Computed values

wurtzite SiGe was studied in PET-OMat-S (machine-learned potential), where its volume of the conventional unit cell (4 atoms) equals 87.79 Å³.
Within PBEsol, SrAuAs in P63/mmc is found to have a cell volume of 144.3 Å³ and a number of atoms in the cell of 6.
Within r2SCAN+rVV10, AlCl3 in R-3 is found to have a unit cell volume (hexagonal axes) of 528.2 Å³ and a number of atoms in the cell of 24.
Na2Er2B2TeO10 in P21/c was studied in r²SCAN, where its volume of the conventional unit cell equals 401.5 Å³ and its number of formula units Z equals 2.
NbNi6Ga in P4/mmm was studied in r²SCAN, where its unit-cell volume (8 atoms) equals 92.20 Å³.
Within OFR2, RbKAuAs in P21/m is found to have a unit cell volume (8 atoms) of 240.7 Å³.
Within PBEsol, Zn2SSe in I41/amd is found to have a cell volume (16 atoms) of 273.5 Å³.
Within PBEsol, Hf4CoIr3Sb4 in P-43m is found to have a unit cell volume (Z = 1) of 238.5 Å³.
MgNbIrNi in F-43m was studied in rMS-RPBEl, where its volume of the conventional unit cell (Z = 4) equals 237.6 Å³.
NaAlS2 in P3m1 was studied in r2SCAN+rVV10, where its cell volume equals 84.76 Å³ and its number of atoms in the cell equals 4.
Within PBEsol, rocksalt GaTe in Fm-3m is found to have a unit cell volume of 195.2 Å³ and a number of formula units Z of 4.
RbCuFCl2 in I4/mcm was studied in PBEsol, where its volume of the conventional unit cell (Z = 4) equals 416.3 Å³.
Within r²SCAN, CaAu5Zn in I-4m2 is found to have a cell volume (14 atoms) of 264.9 Å³.
GaZrF5 in P4mm was studied in HSE06, where its unit-cell volume equals 142.8 Å³ and its number of atoms in the cell equals 7.
Within r²SCAN, Y4LiZn in P4/mmm is found to have a cell volume of 163.9 Å³ and a number of formula units Z of 1.
Li6Mn9O20 in P-1 was studied in r2SCAN+U, where its unit cell volume (Z = 2) equals 683.2 Å³ and its volume per atom equals 9.760 Å³.
Within r²SCAN, SrMg2AuSn in I4mm is found to have a unit cell volume of 257.1 Å³ and a number of formula units Z of 2.
Within rev-vdW-DF2+U, GeSnO3 in Pm-3m is found to have a cell volume V of 65.75 Å³, a number of formula units Z of 1 and a volume per atom of 13.15 Å³.
Zn3BeS2Te2 in Pm was studied in HSE06, where its volume of the unit cell (8 atoms) equals 181.3 Å³.
Rb2SrBe2H8 in R-3m was studied in r2SCAN+rVV10, where its cell volume (hexagonal axes) equals 518.3 Å³ and its number of formula units Z equals 3.
Within HISS, Al4AsO3 in I4/mmm is found to have a volume of the conventional unit cell of 214.2 Å³ and a number of atoms in the cell of 16.
Within PET-OMat-S (machine-learned potential), Sr2AuN in R-3m is found to have a cell volume (hexagonal axes) of 298.3 Å³ and a number of formula units Z of 3.
Mg17Ga12 in I-43m was studied in r²SCAN, where its conventional cell volume (Z = 2) equals 1117 Å³.
Within PBEsol, Hf5NbPd2 in I4/mmm is found to have a unit cell volume (Z = 2) of 302.2 Å³ and a volume per atom of 18.88 Å³.
Within LDA, ZrTiBSe in R3m is found to have a volume of the unit cell (hexagonal axes, Z = 3) of 183.0 Å³.
LiInP2O7 in P21 was studied in r²SCAN, where its unit cell volume equals 277.9 Å³ and its number of atoms in the cell equals 22.
Sr3SbFeO6 in R-3c was studied in PBE+U, where its unit cell volume (hexagonal axes, Z = 6) equals 1006 Å³.
Within LAK, Ti2GaN in P63/mmc is found to have a unit-cell volume (8 atoms) of 106.1 Å³.
Dy3Ga5O12 in Ia-3d was studied in r2SCAN+D4, where its conventional cell volume equals 1832 Å³, its number of atoms in the cell equals 160 and its volume per atom equals 11.45 Å³.
HfZrTi2N4 in I-4m2 was studied in r²SCAN, where its unit cell volume equals 172.2 Å³ and its number of formula units Z equals 2.
Within r2SCAN+SOC, Mg6RhAg2 in P-3m1 is found to have a volume of the unit cell (Z = 1) of 165.0 Å³.
Within r2SCAN-L, Cu3O in P-31m is found to have a volume of the unit cell (8 atoms) of 87.42 Å³.